When Zr2Mo3Co (R-3m) is calculated with r2SCAN+SOC, the Zr orbital magnetic moment (spin quantization axis along a) is 0.000 μB, the Mo orbital magnetic moment (spin quantization axis along a) is -0.003 μB and the Co orbital magnetic moment (spin quantization axis along a) is 0.085 μB.